Calculated properties

[r2SCAN+U] SrCrReO₆ (#149): modulus of the Cr atomic spin moment with SO coupling = 2.37 μB
[HSE06] CuAu-I ordered InGaAs₂, Sn_In center: charge-state transition level (+1/0) referenced to the VBM = 0.70 eV, charge-state transition level (+1/0) under the CBM = 0.00 eV
[r²SCAN] RbAgGeF₆ (#149): Rb 4p electron count per atom (filled states) = 6.0, barycentre of the filled part of the Rb 4p band referenced to the valence band edge Ev = -8.64 eV, Ag 4d electron count per atom (filled states) = 10, barycentre of the filled part of the Ag 4d band referenced to the valence band edge Ev = -0.51 eV, Ge 4s electron count per atom (filled states) = 0.5, barycentre of the filled part of the Ge 4s band referenced to the valence band edge Ev = -8.53 eV
[HSE06] HfSiO4 (I41/amd), S migration by the vacancy mechanism, zircon-type, on O's site, paired with a vacancy of O, charge +2: migration barrier for 3D diffusion = 2.51 eV